{"formula": "HgSeSn", "sg": "Cmme", "case": "(111) facet, a half-occupied layer of Hg termination above Sn", "xc": "r²SCAN+rVV10", "work function φ [eV]": 4.0}
{"formula": "ScZnGa", "sg": "P-6m2", "xc": "r2SCAN", "3d-projected electron count per Sc site in the occupied bands": 2.0, "scandium 3d band centre (filled states only, Fermi level at zero) [eV]": -1.76, "3d-projected electron count per Zn site in the occupied bands": 9.9, "zinc 3d band centre (filled states only, Fermi level at zero) [eV]": -7.60, "4s-projected electron count per Ga site in the occupied bands": 1.3, "gallium 4s band centre (filled states only, Fermi level at zero) [eV]": -6.91}